With the study of adsorption in HSE06+D4 (starting from r2SCAN+rVV10's structures), we obtain for a (010)-oriented ordered Sb2Te1.5S1.5 surface (Pmc21, No. 26) a HSE06+D4 adsorption energy of hydrogen of 0.36 eV.

With the study of adsorption in HSE06+D4 (starting from r2SCAN's structures), we obtain for a (110)-oriented LaCu6 surface (P21/c, No. 14) a HSE06+D4 adsorption energy of hydrogen of -0.64 eV.

Calculations on a (010)-oriented bismuth(III) azide surface (P-1, No. 2) with the study of adsorption in HSE06+D4 (starting from r2SCAN+rVV10's structures) yield a HSE06+D4 adsorption energy of hydrogen of 0.55 eV.

Calculations on a (11-2)-oriented Pd13Ge2 surface (P-1, No. 2) with the study of adsorption in HSE06+D4 (starting from r2SCAN's structures) yield a HSE06+D4 adsorption energy of hydrogen of -1.02 eV, a HSE06+D4 adsorption energy of sulfur of -2.13 eV and a HSE06-D4 adsorption energy of H relative to that of S of 1.11 eV.